Calculated properties

Compound & Space group & Functional & Result \\
\hline
MoTe2 & P-6m2 & r²SCAN+rVV10 & calculated band gap of the monolayer 1.17 eV; calculated monolayer band gap with spin-orbit coupling 1.03 eV \\
Br3 N1 Y2 & No. 12 & HSE06 & calculated band gap of the monolayer 2.99 eV \\
Al1 F4 Ga1 & No. 12 & HSE06 & calculated band gap of the monolayer 5.40 eV \\
Mo1 Nb1 Te4 & No. 6 & HSE06 & calculated band gap of the monolayer 0.50 eV \\
InTaI6 & C2/m & HSE06 & calculated band gap of the monolayer 0.25 eV \\
I4 Li1 Pa1 & No. 12 & HSE06 & calculated band gap of the monolayer 0.84 eV \\
Co5 Mg1 Ni1 O12 & No. 1 & r²SCAN+U+rVV10 & calculated band gap of the monolayer 1.50 eV \\
ScSe5 & Cmcm & r²SCAN+rVV10 & calculated band gap of the monolayer 0.00 eV \\
C10H6CdN12 & No. 141 & HSE06 & calculated band gap of the monolayer 4.97 eV \\
Hf2 Te6 V1 & No. 12 & r²SCAN+rVV10 & calculated band gap of the monolayer 0.00 eV \\
Te2 W1 & No. 160 & HSE06 & calculated band gap of the monolayer 1.46 eV \\